Simulation summary

| Crystal | Symmetry | Theory | Mass density [g/cc] | Decomposition energy (negative if stable) [meV/atom] | Cohesive energy per atom [eV atom⁻¹] | DOS at the Fermi level [per eV per atom] |
|---|---|---|---|---|---|---|
| Na2PtIn | F-43m | r2SCAN | 7.55 | 78 | 2.86 | 0.41 |
| Tl2NiSe2 | Pbam | r²SCAN+rVV10 | 8.70 | 7 | 3.40 | 0.05 |